Simulation summary

compound  space group  functional  remark  result
LaY4Cd  P4/mmm  HSEsol+SOC  -  volume of the unit cell (6 atoms) 185.9 Å³
trigonal selenium  P3_221  DFT (r2SCAN)  doubtful: it relaxed to a cell whose proportions differ from the given one's by over 8%  volume of the unit cell (3 atoms) 87.10 Å³; volume per atom 29.03 Å³
PbCd4Te5  I4/m  PET-OMat-S (machine-learned potential)  -  volume of the unit cell (20 atoms) 603.5 Å³
ZrFeSn  P-62m  DFT (r2SCAN)  -  volume of the unit cell (9 atoms) 163.8 Å³
GaAl3N2Sb2  Pm  r²SCAN+rVV10  -  volume of the unit cell (8 atoms) 147.8 Å³
Sc4CS3  Cmmm  DFT (r2SCAN)  -  volume of the unit cell (16 atoms) 264.3 Å³; volume per atom 16.52 Å³
Li2SOH2  Pmn2_1  MACE-MPA-0 (machine-learned potential)  -  volume of the unit cell 142.4 Å³; number of atoms in the cell 12; volume per atom 11.87 Å³
Cu2Mn2GeTe4  Fmm2  DFT (r2SCAN)  -  volume of the unit cell (36 atoms) 986.8 Å³
CdPdCl4  P-42c  DFT (r2SCAN)  -  volume of the unit cell 319.1 Å³; number of atoms in the cell 12; volume per atom 26.59 Å³
InTiVI6  C2  r²SCAN+U+rVV10  -  volume of the unit cell 678.8 Å³; number of formula units Z 2
TiCu2F8  P-3m1  SevenNet-0 (machine-learned potential)  -  volume of the unit cell 135.4 Å³; number of atoms in the cell 11
CaZn  Pnma  DFT-PBEsol  -  volume of the unit cell 202.7 Å³; number of atoms in the cell 8
ordered Hf0.5Ti0.5V5  C2/m  PET-OMAD-S (machine-learned potential)  -  volume of the unit cell (24 atoms) 333.0 Å³
NbSiO4  Pnma  DFT (r2SCAN)  -  volume of the unit cell (Z = 8) 554.9 Å³
Ac2NiSi  Amm2  DFT (r2SCAN)  -  volume of the unit cell (8 atoms) 215.7 Å³
Ag2ZnSnSTe3  Cm  PET-MAD-S 1.6+D3(BJ) (machine-learned potential)  -  volume of the unit cell 464.7 Å³; number of formula units Z 2; volume per atom 29.05 Å³
ErNiAl4  Cmcm  DFT (r2SCAN)  -  volume of the unit cell 402.5 Å³; number of atoms in the cell 24
Si7C5Ge2  R3m  r²SCAN+rVV10  -  volume of the unit cell (hexagonal axes) 556.0 Å³; number of atoms in the cell 42; volume per atom 13.24 Å³
K2Mg2SbBi  P4mm  optPBE-vdW  -  volume of the unit cell 199.1 Å³; number of formula units Z 1
Mn2Fe5Co  I4mm  DFT-PBEsol  -  volume of the unit cell (Z = 2) 172.6 Å³
CaCuP  P6_3/mmc  DFT-PBEsol  -  volume of the unit cell (6 atoms) 107.4 Å³
Ni4Zn3Al  I4/mmm  r²SCAN+rVV10  -  volume of the unit cell (16 atoms) 183.8 Å³
Eu2MgH6  P-3m1  DFT (r2SCAN)  -  volume of the unit cell 102.1 Å³; number of atoms in the cell 9
TlSb  Pm-3m  r²SCAN+rVV10  -  volume of the unit cell 56.58 Å³; number of formula units Z 1; volume per atom 28.29 Å³